{"compound": "ZnMn2SiS5", "space_group": "Cmm2", "method": "PET-OMat, harmonic, on a structure that the potential relaxed and DFT didn't", "frequency of the softest zone-centre optic mode with a machine-learning interatomic potential (negative when imaginary) [cm⁻¹]": 19, "highest zone-centre mode wavenumber from an ML force field neglecting LO/TO splitting [cm⁻¹]": 502, "lowest cell-doubling zone-boundary phonon frequency (MLIP, imaginary modes shown as negative) [cm⁻¹]": 10, "wavenumber of the largest imaginary mode from a machine-learned force field (written as negative, 0 if absent) [cm⁻¹]": 0, "upper limit of the phonon spectrum predicted by an ML potential [cm⁻¹]": 516, "MLIP-predicted mean phonon wavenumber [cm⁻¹]": 229}
{"compound": "copper(II) tantalate (CuTa₂O₆)", "space_group": "#14", "system": "element: Cu", "method": "a learned potential, harmonic, on a structure that the potential relaxed and DFT didn't", "frequency of the softest zone-centre optic mode with a machine-learning interatomic potential (negative when imaginary) [cm⁻¹]": 43, "highest zone-centre mode wavenumber from an ML force field neglecting LO/TO splitting [cm⁻¹]": 919, "lowest cell-doubling zone-boundary phonon frequency (MLIP, imaginary modes shown as negative) [cm⁻¹]": 38, "wavenumber of the largest imaginary mode from a machine-learned force field (written as negative, 0 if absent) [cm⁻¹]": 0, "upper limit of the phonon spectrum predicted by an ML potential [cm⁻¹]": 924, "MLIP-predicted mean phonon wavenumber [cm⁻¹]": 363}